Simulation summary

Cu2BaP2 (No. 139) was studied in r2SCAN meta-GGA, where its distance between nearest phosphorus atoms equals 2.44 Å, its Cu–P nearest-neighbor distance equals 2.47 Å and its Ba–Cu nearest-neighbor distance equals 3.24 Å.

Pt4NiSc5 (No. 123) was studied in r2SCAN meta-GGA, where its incompressibility equals 143 GPa.

Within r2SCAN+rVV10, Fd-3m Ti2C(100) on F-43m ScPdSb(100) is found to have a shortest interatomic distance across the interface of 2.37 Å and a dipole-induced potential shift at the interface of -0.10 eV.

ZrAgNaS3 (No. 11) was studied in r2SCAN meta-GGA, where its calculated Eg^dir equals 1.57 eV.

Within r2SCAN meta-GGA, a dilute Te solute in orthorhombic ruthenium diboride (remark: it replaces B) is found to have an enthalpy of dissolution per solute atom at saturation of 7.22 eV and a volume change of 18.6 Å³ per solute atom.

CrH2P3O10 (P21/c) was studied in HSE06 hybrid DFT, where its calculated band-gap energy equals 5.24 eV.

Bi2PdFeTi2 (No. 122) was studied in r2SCAN meta-GGA, where its electric field gradient (EFG) Vzz at bismuth nuclei equals -9.24 ×10²¹ V/m², its Bi-site field-gradient asymmetry parameter equals 0.90, its magnitude of e²qQ/h at the Bi site equals 94.3 MHz and its position of the highest-frequency peak in the bismuth NQR spectrum equals 14.6 MHz.

Al5Fe6 (No. 12) was studied in r2SCAN meta-GGA, where its d ln M/d ln V equals 0.77 and its bulk modulus B equals 138 GPa.